First-principles data

compound	symmetry	case	functional	result
cubic TiNiCuAl	No. 216	at 12 GPa	PBEsol+DMFT	electronic heat capacity coefficient γ 4.988 mJ/(mol K²)
rhombohedral BaNi2Cu	No. 166	-	DFT (r2SCAN)	energy above hull 18 meV/atom; cohesive energy 3.81 eV/atom; states at Fermi level 0.63 per eV per atom; unenhanced Sommerfeld coefficient 5.92 mJ/(mol K²); density 6.68 g/cm³